Computed values

Task: estimate the r²SCAN-L result for GaAl₂S₃ (#12) (remark: doubtful: it includes the strain energy of another functional's geometry).
Answer: formation enthalpy -0.92 eV per atom

Q: What does DFT-r2SCAN give for Hf2TiTa5Au2 (Pmma)?
A: The formation enthalpy is -0.19 eV per atom.

Q: What does r²SCAN+rVV10 give for C₆H₁₀N₄O (#2)?
A: The formation enthalpy is -0.17 eV per atom.

Q: What does PET-MAD-S 1.6 (machine-learned potential) give for Cs₄CuBr₃ (#65)?
A: The formation enthalpy is -1.45 eV per atom.

Q: What does DFT-r2SCAN give for K3NaSn2O6 (C2/m)?
A: The formation enthalpy is -1.84 eV per atom.

Task: estimate the r²SCAN+rVV10 result for AcIr₂In₂ (#139).
Answer: formation enthalpy -0.55 eV per atom

Q: What does PET-OMAD-S (machine-learned potential) give for GaSc₂Al₃N₆ (#156)?
A: The formation enthalpy is -1.36 eV per atom.

Q: What does DFT-r2SCAN give for Ca₄AgSnN₂ (#38)?
A: The formation enthalpy is -0.79 eV per atom.